{"formula": "LuScInN3", "sg": "I4mm", "xc": "LDA (VWN)", "CBM effective mass [m_e]": 0.23}
{"formula": "In2O3", "sg": "P3121", "case": "-0.5% biaxial strain in the (11-20) plane", "xc": "RPBE", "CBM effective mass [m_e]": 0.13, "measured": "unstrained In2O3 (cubic, Ia-3): electron mass 0.3 m_e"}
{"formula": "tetragonal rutile SnO2", "case": "(001) plane strained biaxially by +2.25%", "xc": "DFT-PBEsol", "CBM effective mass [m_e]": 0.18, "measured": "unstrained SnO2 (P42/mnm): electron mass 0.3 m_e (density-of-states)"}
{"formula": "MgBr2", "sg": "P-3m1", "xc": "DFT-r2SCAN", "CBM effective mass [m_e]": 0.30}
{"formula": "LiSi7S", "sg": "P-3m1", "case": "carriers: electrons", "xc": "HSE06 with spin-orbit coupling where it matters", "CBM effective mass [m_e]": 0.37}
{"formula": "antifluorite Rb2Se", "sg": "Fm-3m", "xc": "WC", "CBM effective mass [m_e]": 0.31}
{"formula": "ordered Mg0.5Zn0.5O", "sg": "P4/mmm", "case": "under biaxial strain of +2.4% in the (001) plane, other dimensions fixed", "xc": "MS2", "CBM effective mass [m_e]": 0.22}
{"formula": "Hf3CaBa2O9", "sg": "P-3m1", "xc": "DFT-r2SCAN", "CBM effective mass [m_e]": 0.49}